According to r²SCAN, CoMn₃N₄ [I4̄2m] has a CIE 1976 lightness of 74, an a* of -3, a b* coordinate in CIELAB colour space of -4 and a chroma in the CIE L*a*b* colour space of 5.
At the r²SCAN level, Rh₂HfGe [I4/mmm] shows a CIE 1976 lightness of 78, an a* of 1, a b* coordinate in CIELAB colour space of 0.00 and a chroma in the CIE L*a*b* colour space of 1.
According to r²SCAN, ordered W₀.₅Mo₀.₅Ni₃ [Pmm2] has a CIE 1976 lightness of 84, an a* of 1, a b* coordinate in CIELAB colour space of -2 and a chroma in the CIE L*a*b* colour space of 2.
According to r²SCAN, Tb₃Ni₆Ga₂ [Im3̄m] has a CIE 1976 lightness of 85, an a* of -3, a b* coordinate in CIELAB colour space of 13 and a chroma in the CIE L*a*b* colour space of 14.
According to r²SCAN, ordered Sc₂Ge₀.₇₅Si₀.₂₅Te [R3̄m] has a CIE 1976 lightness of 69, an a* of 4, a b* coordinate in CIELAB colour space of 0.00 and a chroma in the CIE L*a*b* colour space of 4.
According to r²SCAN, CrAl3 [I4/mmm] has a CIE 1976 lightness of 79, an a* of 0.00, a b* coordinate in CIELAB colour space of -1 and a chroma in the CIE L*a*b* colour space of 1.
According to r²SCAN, ordered LaGe₀.₅Si₀.₅ [Cmc2₁] has a CIE 1976 lightness of 72, an a* of 1, a b* coordinate in CIELAB colour space of 2 and a chroma in the CIE L*a*b* colour space of 3.
According to r²SCAN, MgCrZn₄ [F4̄3m] has a CIE 1976 lightness of 82, an a* of -1, a b* coordinate in CIELAB colour space of -5 and a chroma in the CIE L*a*b* colour space of 5.
At the r²SCAN level, CeTiGe [I4/mmm] shows a CIE 1976 lightness of 74, an a* of 1, a b* coordinate in CIELAB colour space of 4 and a chroma in the CIE L*a*b* colour space of 4.
At the r²SCAN level, Pd₈GaTe₂ [Immm] shows a CIE 1976 lightness of 81, an a* of -1, a b* coordinate in CIELAB colour space of 8 and a chroma in the CIE L*a*b* colour space of 8.
According to r²SCAN, Sr₂IrPd₃Sb₄ [P4̄m2] has a CIE 1976 lightness of 72, an a* of 8, a b* coordinate in CIELAB colour space of 13 and a chroma in the CIE L*a*b* colour space of 15.
According to r²SCAN, Ba2Pt4In3Ge [P-4m2] has a CIE 1976 lightness of 82, an a* of 0.00, a b* coordinate in CIELAB colour space of 15 and a chroma in the CIE L*a*b* colour space of 15.